Sc2ZrS3 [P63/mmc] was studied in r²SCAN, where its zz component of the Sc electric-field-gradient tensor in its principal axis system equals -0.15 ×10²¹ V/m², its asymmetry parameter of the electric field gradient at Sc equals 0.00, its Sc quadrupolar coupling magnitude equals 0.819 MHz, its highest nuclear quadrupole resonance frequency of scandium equals 0.175 MHz, its zz component of the Zr electric-field-gradient tensor in its principal axis system equals 2.50 ×10²¹ V/m² and its asymmetry parameter of the electric field gradient at Zr equals 0.00.